First-principles data

With PBE+D3, we obtain for Na3WO4Cl (space group P4/nmm) (remark: D3 may have made this false) a unit-cell volume (18 atoms) of 298.1 Å³.